Simulation summary

## SrCa2AuN (P4/mmm)
r²SCAN results
energy above the hull (EAH): 95 meV atom⁻¹
cohesion energy: 3.61 eV/atom
density of states at the Fermi level: 0.48 per eV per atom
γ_bare: 5.70 mJ/(mol K²)
calculated density: 5.25 g/cm3
DFT+SOC formation energy: -0.783 eV/atom

## Hf2Ni3Cu2 (C2/m)
r²SCAN results
energy above the hull (EAH): 77 meV atom⁻¹
cohesion energy: 5.23 eV/atom
density of states at the Fermi level: 0.70 per eV per atom
γ_bare: 11.55 mJ/(mol K²)
calculated density: 11.36 g/cm3
DFT+SOC formation energy: -0.313 eV/atom